Task: estimate the DFT (LDA) result for BaTl2 (space group Imma).
Answer: density of states within about 0.2 eV of the Fermi energy 0.287 states/eV per atom